Calculated properties

With SevenNet-l3i5 (machine-learned potential), we obtain for CsNbF3 in Pm-3m, no. 221 a unit cell volume of 90.48 Å³, a number of formula units Z of 1 and a volume per atom of 18.10 Å³.